DFT results

Q: What does revTPSS give for AuSO₄ (I4̄) (remark: doubtful: a missing or small moment may come from starting with too little spin, or none)?
A: The electronic density of states near the Fermi level (within about 0.2 eV) is 0.679 states/eV per atom.